Task: estimate the r2SCAN meta-GGA result for α-cristobalite GeO2 (space group No. 92) (carriers: electrons, per-atom: 0.1).
Answer: r2SCAN superconducting transition temperature at a doping of 0.1 electrons per atom 8.6 K, superconducting Tc from an anisotropic r2SCAN calculation with 0.1 extra electrons/atom 8.7 K, r2SCAN λep at 0.1 e⁻/atom doping 0.78 and ω_log (r2SCAN, electron doping of 0.1 e/atom) 19.2 meV